[r2SCAN meta-GGA] monoclinic K2(H6TeO6)(SeO4) [C2/c]: K 3p orbital occupancy per atom = 6.0, centre of gravity of the occupied K 3p states with respect to the top of the valence band = -10.48 eV, H 1s orbital occupancy per atom = 0.3, centre of gravity of the occupied H 1s states with respect to the top of the valence band = -5.72 eV, Te 5s orbital occupancy per atom = 0.8, centre of gravity of the occupied Te 5s states with respect to the top of the valence band = -9.95 eV
[r2SCAN+rVV10] orthorhombic RbNaPdSb2 [Cmcm]: Rb 4p orbital occupancy per atom = 6.0, occupied Rb 4p band centre relative to E_F = -12.31 eV, Pd 4d orbital occupancy per atom = 9.4, occupied Pd 4d band centre relative to E_F = -2.86 eV, Sb 5s orbital occupancy per atom = 1.7, occupied Sb 5s band centre relative to E_F = -9.21 eV
[r2SCAN+rVV10] triclinic C20H20Br4I2N4 [P-1]: I 5p orbital occupancy per atom = 4.8, centre of gravity of the occupied I 5p states with respect to the top of the valence band = -2.15 eV, Br 4p orbital occupancy per atom = 5.0, centre of gravity of the occupied Br 4p states with respect to the top of the valence band = -3.21 eV
[r2SCAN meta-GGA] cubic RhPtZnAl [F-43m]: Rh 4d orbital occupancy per atom = 8.6, occupied Rh 4d band centre relative to E_F = -3.07 eV, Pt 5d orbital occupancy per atom = 9.1, occupied Pt 5d band centre relative to E_F = -4.49 eV, Zn 3d orbital occupancy per atom = 10, occupied Zn 3d band centre relative to E_F = -7.91 eV
[r2SCAN meta-GGA] NaAl(AsO4)F [C2/c]: O 2p orbital occupancy per atom = 5.1, centre of gravity of the occupied O 2p states with respect to the top of the valence band = -2.29 eV, F 2p orbital occupancy per atom = 5.7, centre of gravity of the occupied F 2p states with respect to the top of the valence band = -4.46 eV
[r2SCAN meta-GGA] CuAgAl [P21/m]: Cu 3d orbital occupancy per atom = 9.8, occupied Cu 3d band centre relative to E_F = -3.25 eV, Ag 4d orbital occupancy per atom = 9.8, occupied Ag 4d band centre relative to E_F = -5.74 eV, Al 3p orbital occupancy per atom = 2.7, occupied Al 3p band centre relative to E_F = -3.92 eV
[r2SCAN meta-GGA] triclinic La2CP [P1]: La 5d orbital occupancy per atom = 2.0, occupied La 5d band centre relative to E_F = -2.69 eV, La 4f orbital occupancy per atom = 0.2, occupied La 4f band centre relative to E_F = -1.98 eV, C 2p orbital occupancy per atom = 3.0, occupied C 2p band centre relative to E_F = -4.01 eV
[r2SCAN+rVV10] C14H15N3OS [P21]: C 2p orbital occupancy per atom = 2.8, centre of gravity of the occupied C 2p states with respect to the top of the valence band = -5.46 eV, H 1s orbital occupancy per atom = 0.7, centre of gravity of the occupied H 1s states with respect to the top of the valence band = -6.07 eV, O 2p orbital occupancy per atom = 4.7, centre of gravity of the occupied O 2p states with respect to the top of the valence band = -3.26 eV
[r2SCAN meta-GGA] La3Rh4Pb13 [Pm-3n]: La 5d orbital occupancy per atom = 2.1, occupied La 5d band centre relative to E_F = -2.58 eV, La 4f orbital occupancy per atom = 0.2, occupied La 4f band centre relative to E_F = -1.42 eV, Rh 4d orbital occupancy per atom = 8.4, occupied Rh 4d band centre relative to E_F = -2.48 eV
[r2SCAN+rVV10] orthorhombic Ba3WP4 [Pbca]: Ba 5p orbital occupancy per atom = 6.0, centre of gravity of the occupied Ba 5p states with respect to the top of the valence band = -13.04 eV, W 5d orbital occupancy per atom = 4.9, P 3p orbital occupancy per atom = 4.3, centre of gravity of the occupied P 3p states with respect to the top of the valence band = -1.78 eV
[r2SCAN+rVV10] tetragonal Zn2TeSe [P-4m2]: Zn 3d orbital occupancy per atom = 10, centre of gravity of the occupied Zn 3d states with respect to the top of the valence band = -6.81 eV, Te 5s orbital occupancy per atom = 1.9, centre of gravity of the occupied Te 5s states with respect to the top of the valence band = -11.12 eV, Te 5p orbital occupancy per atom = 5.1, centre of gravity of the occupied Te 5p states with respect to the top of the valence band = -2.35 eV
[r2SCAN meta-GGA] orthorhombic LaIn6Bi [Cmmm]: La 5d orbital occupancy per atom = 2.3, occupied La 5d band centre relative to E_F = -2.35 eV, La 4f orbital occupancy per atom = 0.2, occupied La 4f band centre relative to E_F = -1.20 eV, In 5s orbital occupancy per atom = 1.3, occupied In 5s band centre relative to E_F = -4.84 eV